Task: estimate the r²SCAN result for CaPbS2 [#166].
Answer: volume of the conventional unit cell (hexagonal axes, Z = 3) 300.3 Å³

Task: estimate the r²SCAN+rVV10 result for VCuLi2S4 [#82].
Answer: volume of the conventional unit cell (Z = 2) 306.6 Å³

Q: What does r²SCAN give for Cu9KSi4 [#140]?
A: The volume of the conventional unit cell is 758.2 Å³, the number of atoms in the cell is 56 and the volume per atom is 13.54 Å³.

Q: What does r²SCAN give for cadmium aluminum oxide [#82]?
A: The volume of the conventional unit cell (14 atoms) is 186.5 Å³ and the volume per atom is 13.32 Å³.

Task: estimate the MACE-MPA-0 (machine-learned potential) result for In2PN [#156].
Answer: volume of the conventional unit cell 82.42 Å³ and number of atoms in the cell 4

Task: estimate the r²SCAN+rVV10 result for AuCs3Se [#11].
Answer: volume of the conventional unit cell 409.8 Å³ and number of formula units Z 2

Task: estimate the r²SCAN result for Y4Zr3O12 [P-1].
Answer: volume of the conventional unit cell 252.1 Å³ and number of formula units Z 1

Task: estimate the r²SCAN result for BaGeF6 [R-3m].
Answer: volume of the conventional unit cell (hexagonal axes, 24 atoms) 330.5 Å³

Task: estimate the LDA result for Pb3ZnSe4 [P-43m].
Answer: volume of the conventional unit cell (Z = 1) 262.7 Å³

Task: estimate the r²SCAN+U result for Zr2MnNaF11 [#12].
Answer: volume of the conventional unit cell (Z = 2) 442.2 Å³

Task: estimate the r²SCAN result for CaPdSn4 [P21/m].
Answer: volume of the conventional unit cell (12 atoms) 300.1 Å³ and volume per atom 25.01 Å³

Task: estimate the PET-OMat-S (machine-learned potential) result for AlB3As4 [#8].
Answer: volume of the conventional unit cell (16 atoms) 259.9 Å³

Task: estimate the GGA-PBEsol result for Fe2LaGe2 [#139].
Answer: volume of the conventional unit cell (Z = 2) 166.7 Å³

Q: What does LDA give for WPCl [P-6m2]?
A: The volume of the conventional unit cell is 98.96 Å³, the number of formula units Z is 2 and the volume per atom is 16.49 Å³.

Q: What does r²SCAN give for FeMgLiO3 [#44]?
A: The volume of the conventional unit cell (12 atoms) is 107.4 Å³ and the volume per atom is 8.953 Å³.

Task: estimate the r²SCAN result for FeAsTe [P21/c].
Answer: volume of the conventional unit cell 222.6 Å³ and number of atoms in the cell 12

Task: estimate the r²SCAN+D4 result for W2O4NCl [#6].
Answer: volume of the conventional unit cell (8 atoms) 125.2 Å³ and volume per atom 15.65 Å³

Q: What does GGA-PBEsol give for Ga4CdMgO8 [#216]?
A: The volume of the conventional unit cell is 616.5 Å³ and the number of atoms in the cell is 56.

Q: What does LDA give for Zn2B3O6 [#217]?
A: The volume of the conventional unit cell (44 atoms) is 378.0 Å³ and the volume per atom is 8.590 Å³.

Q: What does r²SCAN+D3(BJ) give for CdI2-type MgI2 [P-3m1]?
A: The volume of the conventional unit cell is 102.8 Å³ and the number of formula units Z is 1.

Task: estimate the r²SCAN result for Pt3La2GeSi4 [#115].
Answer: volume of the conventional unit cell (Z = 1) 184.9 Å³ and volume per atom 18.49 Å³

Task: estimate the SevenNet-0 (machine-learned potential) result for LiF2H [R-3m].
Answer: volume of the conventional unit cell (hexagonal axes) 107.2 Å³ and number of atoms in the cell 12

Task: estimate the r²SCAN result for vacancy-ordered double perovskite cesium hexaiodoplatinate(IV).
Answer: volume of the conventional unit cell 1548 Å³, number of formula units Z 4 and volume per atom 43.00 Å³

Task: estimate the r²SCAN result for RhHf6As2 [#189].
Answer: volume of the conventional unit cell 173.1 Å³ and number of atoms in the cell 9